DFT results

Bi2InS4Cl [C2/m]
functional: DFT (r2SCAN)
unit cell volume (16 atoms): 387.5 Å³
volume per atom: 24.22 Å³

GdAl₂₂O₃₄ [P1̄, #2]
functional: DFT (r2SCAN)
volume of the unit cell (57 atoms): 609.3 Å³
volume per atom: 10.69 Å³

BaSrIn2O6 [Fm-3m]
functional: MACE-MPA-0 (machine-learned potential)
unit-cell volume (40 atoms): 614.3 Å³

Mo₂Ru [I4/mmm, #139]
functional: DFT (r2SCAN)
unit cell volume: 90.90 Å³
number of formula units Z: 2

Ba₃Sr [P4/mmm, #123]
functional: WC
unit cell volume: 207.5 Å³
number of atoms in the cell: 4

SrMgIn₆ [Amm2, #38]
functional: DFT (r2SCAN)
cell volume V (16 atoms): 442.6 Å³

NaPS₂ [C2/c, #15]
functional: DFT (LDA)
cell volume V: 317.1 Å³
number of atoms in the cell: 16

MgCdHg2Te4 [P3m1]
functional: DFT (PBEsol)
cell volume: 273.9 Å³
number of formula units Z: 1

TlAsF6 [R-3]
functional: DFT (r2SCAN)
cell volume V (hexagonal axes, Z = 3): 363.7 Å³

SrZn₂Sb₂O₈ [P3̄, #147]
functional: DFT (PBEsol)
cell volume (13 atoms): 222.4 Å³
volume per atom: 17.11 Å³

ScHf₂Ni₉ [R3̄m, #166]
functional: DFT (PBEsol)
unit-cell volume (hexagonal axes, Z = 3): 445.0 Å³

B27 titanium monosilicide
functional: PET-OMat-S (machine-learned potential)
unit cell volume (8 atoms): 119.6 Å³

RbSrHfF7 [Cmcm]
functional: DFT (r2SCAN)
volume of the conventional unit cell (40 atoms): 714.8 Å³

Ti3Ru3Si2Ge [P-6]
functional: DFT (PBEsol)
cell volume V: 127.2 Å³
number of atoms in the cell: 9

RbSrLaTeO6 [F-43m]
functional: DFT (PBE)
remark: doubtful
volume of the conventional unit cell: 644.8 Å³
number of formula units Z: 4

HTB-iron(III) fluoride [Cmcm, #63]
functional: r²SCAN+U
volume of the unit cell (48 atoms): 713.8 Å³